DFT results

Task: estimate the r2SCAN result for the Sc-Ir-Pt compound Sc<sub>5</sub>Ir<sub>4</sub>Pt [No. 123].
Answer: imaginary part of the interband dielectric function at 0.5 eV 67, imaginary part of the interband dielectric function at 0.75 eV 66, imaginary part of the interband dielectric function at 1 eV 49, imaginary part of the interband dielectric function at 1.25 eV 36, imaginary part of the interband dielectric function at 1.5 eV 21 and imaginary part of the interband dielectric function at 2 eV 10